First-principles data

TiCuZn in P4/nmm, tetragonal; DFT-r2SCAN; resistivity times mean free path along worst axis: 19.5 ×10⁻¹⁶ Ω m²
Ba2GaSn3 in Pmm2, orthorhombic; DFT-r2SCAN; resistivity times mean free path along worst axis: 42.6 ×10⁻¹⁶ Ω m²
Co5Si3 in P63/mcm, hexagonal; DFT-r2SCAN; resistivity times mean free path along worst axis: 32.8 ×10⁻¹⁶ Ω m²; spin polarisation of current: 60 %
nickel arsenic sulfide in P21/c, monoclinic; DFT-r2SCAN; resistivity times mean free path along worst axis: 49.3 ×10⁻¹⁶ Ω m²
ThPt2Ge2 in P4/nmm, tetragonal; DFT-r2SCAN; resistivity times mean free path along worst axis: 35.2 ×10⁻¹⁶ Ω m²
AlB2-type MnB2 in P6/mmm; DFT-r2SCAN; resistivity times mean free path along worst axis: 41.1 ×10⁻¹⁶ Ω m²
Ca8Pd2Al in C2/m, monoclinic; DFT-r2SCAN; resistivity times mean free path along worst axis: 33.3 ×10⁻¹⁶ Ω m²
Pu2Al3Ge in R-3m, rhombohedral; DFT-r2SCAN; resistivity times mean free path along worst axis: 27.7 ×10⁻¹⁶ Ω m²